Within r2SCAN+rVV10, orthorhombic Al2MgAs2Se (space group Pmn21) is found to have a volume of the unit cell of 853.9 Å³ and a number of atoms in the cell of 36.
triclinic RuFeSc10 (space group P-1) was studied in MACE-MPA-0 (machine-learned potential), where its volume of the unit cell (Z = 1) equals 264.8 Å³.
Sr2Pt8Sb5P7 (space group P1) was studied in PET-OMat-S (machine-learned potential), where its volume of the unit cell equals 453.1 Å³ and its number of atoms in the cell equals 22.
Within r2SCAN+rVV10+SOC, hexagonal ScYCS (space group P63mc) is found to have a volume of the unit cell (8 atoms) of 137.0 Å³.
tetragonal HfSi4C5 (space group I-4) was studied in GFN1-xTB (tight binding), where its volume of the unit cell equals 242.5 Å³ and its number of atoms in the cell equals 20.
trigonal HgPbSSe (space group P3m1) was studied in DFT (r2SCAN), where its volume of the unit cell equals 128.8 Å³ and its number of atoms in the cell equals 4.
Ba2AlTaO6 (space group P4/mmm) was studied in revTPSS, where its volume of the unit cell (Z = 1) equals 129.1 Å³.
tetragonal Al2Nb3 (space group P4/mbm) was studied in DFT (r2SCAN), where its volume of the unit cell equals 171.1 Å³, its number of atoms in the cell equals 10 and its volume per atom equals 17.11 Å³.
Lu2O2S (space group P-3m1) was studied in MACE-MPA-0 (machine-learned potential), where its volume of the unit cell (Z = 1) equals 76.50 Å³ and its volume per atom equals 15.30 Å³.
Within DFT (r2SCAN), orthorhombic Pt2PdBa2 (space group Immm) is found to have a volume of the unit cell (10 atoms) of 252.2 Å³.
orthorhombic Be2SiS2Cl4 (space group Ibam) was studied in DFT (r2SCAN), where its volume of the unit cell (36 atoms) equals 896.8 Å³.
orthorhombic Al3CuNiCo (space group Cmcm) was studied in SevenNet-0 (machine-learned potential) (remark: doubtful: it relaxed to a cell whose proportions differ from the given one's by over 8%), where its volume of the unit cell equals 298.5 Å³ and its number of formula units Z equals 4.
Within MACE-MPA-0 (machine-learned potential), monoclinic FeMn2 (space group C2/m) is found to have a volume of the unit cell of 127.9 Å³, a number of atoms in the cell of 12 and a volume per atom of 10.66 Å³.
EuBe3Al2O7 (space group P3m1) was studied in DFT (r2SCAN), where its volume of the unit cell (Z = 1) equals 122.5 Å³.
monoclinic SnTiSr4O8 (space group C2/m) was studied in DFT (PBEsol), where its volume of the unit cell (28 atoms) equals 393.2 Å³.
Within DFT (r2SCAN), LaCu2Zn9 (space group I41/amd) is found to have a volume of the unit cell (Z = 4) of 733.0 Å³ and a volume per atom of 15.27 Å³.